Computed values

Zr5Sn3B (P6_3/mcm, #193) by DFT (r2SCAN) -> mean on site force constant (Zr) 158 N/m, mean on site force constant (Sn) 141 N/m, mean on site force constant (B) 142 N/m
Ti6PtTe2 (P-62m, #189) by DFT (PBEsol) -> lowest optical phonon at the zone centre (negative if imaginary) 88.23 cm⁻¹, resistivity from phonons at 300 K (in the basal plane) 198.1 μΩ cm, resistivity from phonons at 300 K (along c) 29.63 μΩ cm, electron-phonon coupling constant λ 0.328, electrons' mean free path at 300 K 3.429 nm